- Ba2MgAsP in Cmc21, electrons: HSE06+SOC Seebeck coefficient S at T = 600 K and doping concentration 1e+18 cm⁻³ -505 μV K⁻¹, Seebeck coefficient S at T = 600 K and doping concentration 1e+19 cm⁻³ -310 μV K⁻¹, Seebeck coefficient S at T = 600 K and doping concentration 1e+20 cm⁻³ -138 μV K⁻¹, Seebeck coefficient S at T = 600 K and doping concentration 1e+21 cm⁻³ -63 μV K⁻¹
- Cu2HgSiTeS3 in Cm: HSE06 computed lowest direct bandgap 1.25 eV, computed band-gap energy (incl. SOC) 1.21 eV
- Eu2Ti2O7 in Fd-3m, cubic: r2SCAN VB effective density of states at 300 K 4.4e+20 cm⁻³, spacing between the uppermost valence band and the next one of like spin 0.00 eV, absolute energy difference between the majority- and minority-spin VBMs 0.53 eV
- Bi2S2BrCl in Pmm2: r²SCAN shifted to the HSE06 gap+SOC computed energy difference ΔE (absorption onset minus band gap) 0.26 eV, optical absorption edge at 10 μm⁻¹ (direct transitions only) 1.81 eV, limiting efficiency of a 0.5-micrometre-thick solar cell based on the direct absorption spectrum 23.4 %
- BaMg4Ge3 in P4/mmm, tetragonal, neutral Mg-on-Ge antisite defect (8-fold site), simulation box of 32 atoms: PBEsol DOS within ~0.4 eV of E_F 0.247 states/eV per atom
- Ti2In0.25Ga0.75N in P6_3/mmc, hexagonal, chemically disordered alloy: r2SCAN formation enthalpy -1.29 eV/atom
- CdFe(SO4)2 in C2/m, monoclinic: r²SCAN+U T_MF 5.4 K, Curie–Weiss temperature -4.4 K
- Cs2LiScAt6 in Fm-3m: r²SCAN+rVV10 computed energy gap 2.06 eV